First-principles data

[r2SCAN] NbV2 (Fd-3m): EFG V_zz (Nb) = 0.00 ×10²¹ V/m², EFG V_zz (V) = 2.77 ×10²¹ V/m², EFG asymmetry parameter η at the V site = 0.00, magnitude of e²qQ/h at the V site = 3.48 MHz, highest nuclear quadrupole resonance frequency of vanadium = 0.747 MHz
[r2SCAN] Zr6CO2N3 (#12): EFG V_zz (C) = -0.39 ×10²¹ V/m², EFG asymmetry parameter η at the C site = 0.58
[r2SCAN] NbRh2Pd (#123): EFG V_zz (Nb) = -0.74 ×10²¹ V/m², EFG asymmetry parameter η at the Nb site = 0.00, magnitude of e²qQ/h at the Nb site = 5.75 MHz, highest nuclear quadrupole resonance frequency of niobium = 0.959 MHz, EFG V_zz (Rh) = -4.42 ×10²¹ V/m², EFG asymmetry parameter η at the Rh site = 0.36
[r2SCAN] YBiGeO5 (#61): EFG V_zz (Y) = -3.77 ×10²¹ V/m², EFG asymmetry parameter η at the Y site = 0.52, EFG V_zz (Bi) = -51.9 ×10²¹ V/m², EFG asymmetry parameter η at the Bi site = 0.13, magnitude of e²qQ/h at the Bi site = 530 MHz, highest nuclear quadrupole resonance frequency of bismuth = 88.2 MHz
[r2SCAN] Sr3Ni2Ga3 (#12): EFG V_zz (Ni) = 3.51 ×10²¹ V/m², EFG asymmetry parameter η at the Ni site = 0.01, magnitude of e²qQ/h at the Ni site = 13.7 MHz, highest nuclear quadrupole resonance frequency of nickel = 6.87 MHz
[r2SCAN] YPdAg (#107): EFG V_zz (Ag) = -3.28 ×10²¹ V/m², EFG asymmetry parameter η at the Ag site = 0.00
[r2SCAN] Mg6Pd3Ga (#36): EFG V_zz (Ga) = -4.46 ×10²¹ V/m², EFG asymmetry parameter η at the Ga site = 0.13, magnitude of e²qQ/h at the Ga site = 18.4 MHz, highest nuclear quadrupole resonance frequency of gallium = 9.24 MHz
[r²SCAN+rVV10] Li2Nb4O11 (#12): EFG V_zz (Li) = 0.142 ×10²¹ V/m², EFG asymmetry parameter η at the Li site = 0.28, magnitude of e²qQ/h at the Li site = 0.138 MHz, highest nuclear quadrupole resonance frequency of lithium = 0.070 MHz